Calculated properties

r2SCAN meta-GGA predicts that intermetallic YRhAgZn (space group F4̄3m, cubic) has a mass density of 8.429 g/cm^3, a mean NN distance of 2.858 Å, a cell parameter a of 6.601 Å and a mean Ag-site bond distance (CN = 8) of 2.858 Å.
r2SCAN meta-GGA gives intermetallic Zr₂Be₁₇ (space group R3̄m, rhombohedral) an electronic DOS at the Fermi energy of 0.16 per eV per atom.
DFT (PBEsol) gives intermetallic Co₅Pd₃ (space group R3m, rhombohedral) (ferromagnetic order) a density of states within about 0.2 eV of the Fermi energy of 1.079 states/eV per atom, a spin polarization near E_F of -68.06 % and a largest local spin magnetic moment μ_spin of 1.919 Bohr magnetons.
r2SCAN meta-GGA predicts that CaSc3Zn4 (space group P4/mmm) has a plasma frequency of 4.08 eV, a root-mean-square Fermi velocity of 4.54 ×10⁵ m/s, a ρλ of 14.1 ×10⁻¹⁶ Ω m², a minimum plasma energy ħω_p of 3.33 eV, a maximum Drude plasma frequency of 4.40 eV and a product of resistivity and electron mean free path along the most favourable axis of 12.1 ×10⁻¹⁶ Ω m².
HSE06 + SOC gives hole-type charge carriers in calcium gallium phosphide CaGa₂P₂ (space group P6₃/mmc, hexagonal) a Seebeck coefficient at 900 K and a carrier concentration of 1e+18 cm⁻³ of 309 μV/K, a Seebeck coefficient at 900 K and a carrier concentration of 1e+19 cm⁻³ of 265 μV/K and a Seebeck coefficient at 900 K and a carrier concentration of 1e+20 cm⁻³ of 105 μV/K.
r²SCAN+rVV10 gives CsNaGa2Cl8 (space group R-3) a conduction-band density-of-states effective mass of 0.59 m_0, an effective density of states for electrons at T = 300 K of 1.1e+19 cm^-3, an energy separation to the next conduction band of 0.60 eV, an effective hole mass of 13 m_0, a m_h* (DOS) of 16 m_0 and an effective density of states for holes at T = 300 K of 1.6e+21 cm^-3.
r²SCAN+rVV10 gives Hg3CdTe4 (space group Pmn21) a DOS at the Fermi level (SOC included) of 0.00 per eV per atom.
r2SCAN meta-GGA predicts that the palladium ruthenium oxide Pd₃RuO₈ (space group R3̄m, rhombohedral) (remark: the magnetic order is undecided) has a site magnetic moment (max.) of 1.21 Bohr magnetons, a magnetization of 0.15 T and an energy by which FM order is favored over the best competing order of -1 meV per magnetic atom.